First-principles data

Compound  Space group  Method  Net moment [μB/atom]
Cs2CrO3  Cmcm  r2SCAN  0.00